Cd₃HgMg₄ (I4/mmm, no. 139) was studied in r²SCAN, where its total spin moment per formula unit equals 0.00 μB.
Within r2SCAN+rVV10, SbAsP2Se6 (P1) is found to have a total spin moment per formula unit of 0.00 μB.
half-Heusler AuHoPb was studied in r²SCAN (remark: 4f moments left out), where its total spin moment per formula unit equals 0.00 μB.
Ba₇MoO₄₈Ta₁₅Th (P3, no. 143) was studied in r²SCAN (remark: the magnetic order is undecided), where its total spin moment per formula unit equals 3.00 μB.
GdLaON (P2/m) was studied in PBEsol (remark: another spin order may be lower), where its total spin moment per formula unit equals 6.90 μB.
Within r2SCAN+rVV10, GaLiSe₃Zn (Cm, no. 8) is found to have a total spin moment per formula unit of 0.00 μB.
MnPdC (R3m) was studied in r²SCAN, where its total spin moment per formula unit equals 0.00 μB.
AgF₆FeK₂ (Fm3̄m, no. 225) was studied in PBE+U (remark: not the ground state), where its total spin moment per formula unit equals 5.0 μB.
BiKPt (P6̄m2, no. 187) was studied in r2SCAN+rVV10, where its total spin moment per formula unit equals 0.00 μB.
Within r2SCAN+U, tungstic oxide (Cm, no. 8) is found to have a total spin moment per formula unit of 0.00 μB.
Within r²SCAN, filled skutterudite BaFe₄Sb₁₂ is found to have a total spin moment per formula unit of 0.00 μB.
Within r2SCAN+rVV10, AgF₇Ru (P2₁/c, no. 14) is found to have a total spin moment per formula unit of 0.00 μB.